DFT results

rhombohedral Al2O3 (01-12) on top of body-centered cubic W (100) by r2SCAN+rVV10 (remark: this method missed its lab check) => out-of-plane electronic dielectric constant of the film 3.11
hexagonal BN (0001) on top of face-centered cubic Pt (111) by r2SCAN+rVV10 (remark: this method missed its lab check) => out-of-plane electronic dielectric constant of the film 2.73